First-principles data

cubic HfO2 (110) covered by trigonal SiO2 (10-10) by r²SCAN+rVV10 → minimum interfacial distance 1.62 Å
cubic CdS (110) covered by cubic LuPd (110) by r²SCAN+rVV10 → minimum interfacial distance 2.56 Å, potential step due to the interface dipole -0.92 eV
Ima2 Ca2Ga2O5(010) on P3221 SiO2(10-10) by r²SCAN+rVV10 → minimum interfacial distance 1.61 Å
rhombohedral GeSb2Te4 (0001) covered by orthorhombic Cu3Sn (021) by r²SCAN+rVV10 → minimum interfacial distance 2.69 Å